DFT results

At the SevenNet-l3i5 (machine-learned potential) level, In2AlGaS4 (space group I-42m) shows a formation energy of -0.70 eV per atom. According to r2SCAN+rVV10, rhombohedral In7S10 (space group R32, #155) has a formation energy of -0.70 eV per atom. At the r2SCAN+rVV10 level, rhombohedral YHI2 (space group R3m, #160) shows a formation energy of -1.40 eV per atom. According to HSE06, monoclinic ErAgW2O8 (space group C2/m, #12) has a formation energy of -2.30 eV per atom. At the PBEsol level, Ca2AlNbO6 (space group I4/m) shows a formation energy of -3.08 eV per atom. At the SevenNet-l3i5+D3(BJ) (machine-learned potential) level, tetragonal CsNaHgO2 (space group I4mm, #107) shows a formation energy of -0.97 eV per atom. According to r2SCAN+U, monoclinic Cs3PuBr6 (space group P21/c, #14) has a formation energy of -2.06 eV per atom. According to r²SCAN, tetragonal La2Co2O3Se2 (space group I4/mmm, #139) has a formation energy of -2.19 eV per atom. According to RPBE, hexagonal MnPtGa (space group P63/mmc, #194) has a formation energy of -0.49 eV per atom. At the r²SCAN level, monoclinic Ca11Si2N10 (space group Cm, #8) (NM calculation) shows a formation energy of -1.08 eV per atom. At the r²SCAN level, ScMoFe (space group Imma) shows a formation energy of 0.00 eV per atom. At the r²SCAN level, tetragonal V6CoGa (space group P-4m2, #115) shows a formation energy of -0.20 eV per atom.